First-principles data

Calculations on Pr2CoTiO6 in P21/c with DFT-HSE06 (remark: 4f levels left out) yield a theoretical direct band gap of 3.88 eV. Calculations on RbCaH3 in Pm-3m with DFT-HSE06 yield a theoretical direct band gap of 4.46 eV. With DFT-r2SCAN, we obtain for monoclinic potassium neodymium tetraphosphate (KNdP₄O₁₂) in C2/c (remark: 4f levels left out) a theoretical direct band gap of 6.27 eV. Calculations on monoclinic zirconium(IV) nitride (Zr₃N₄) in C2/m with DFT-r2SCAN yield a theoretical direct band gap of 0.84 eV. In the lab, Zr3N4 (cubic (c-Zr3N4), I-43d) shows a band gap of 1.6 eV.